| Formula | Space group | Method | Remark | Result |
|---|---|---|---|---|
| Eu2FeAl8 | P4/mmm | PBE+U | - | unit cell volume 211.3 Å³; number of formula units Z 1 |
| Ba2P7Cl | P21/m | DFT (PBE) | - | cell volume V 524.4 Å³; number of atoms in the cell 20 |
| HfZrSnO6 | P3m1 | SevenNet-0 (machine-learned potential) | - | cell volume (Z = 1) 101.8 Å³ |
| LaGa | P21/m | hybrid DFT (HSE06) | - | volume of the unit cell (4 atoms) 113.4 Å³; volume per atom 28.36 Å³ |
| Nb5Cr | Cmmm | TM | doubtful: the cell isn't fully relaxed | cell volume (Z = 2) 201.3 Å³ |
| half-Heusler ScPdSb | - | DFT (PBEsol) | - | conventional cell volume 249.3 Å³; number of formula units Z 4; volume per atom 20.78 Å³ |
| ZrReO4 | I41md | DFT (r2SCAN) | - | cell volume V 289.2 Å³; number of atoms in the cell 24; volume per atom 12.05 Å³ |
| LaFBr2 | R3m | HSE06+D3 | - | cell volume (hexagonal axes) 328.8 Å³; number of atoms in the cell 12 |
| Si2ON2 | Cmc21 | DFT (r2SCAN) | - | unit cell volume (20 atoms) 238.2 Å³ |
| Sc6InS3 | P21/m | DFT (r2SCAN) | - | volume of the unit cell (20 atoms) 413.2 Å³; volume per atom 20.66 Å³ |
| RbCrSbCl6 | C2 | r²SCAN+U+rVV10 | - | unit cell volume (Z = 2) 553.7 Å³ |
| LiYS2 | P-3m1 | DFT (r2SCAN) | - | unit cell volume (Z = 1) 83.28 Å³; volume per atom 20.82 Å³ |
| chromite (FeCr2O4) | - | r²SCAN+D4 | - | unit-cell volume (56 atoms) 577.4 Å³ |
| Sc2Ge5 | Imma | DFT (r2SCAN) | - | unit cell volume (Z = 12) 1736 Å³ |
| Rb2Ta(IO3)6 | R-3 | DFT (r2SCAN) | - | unit cell volume (hexagonal axes) 1328 Å³; number of formula units Z 3 |
| Ga2Al3As5 | Cm | PET-MAD-S 1.6 (machine-learned potential) | - | volume of the unit cell (20 atoms) 457.5 Å³ |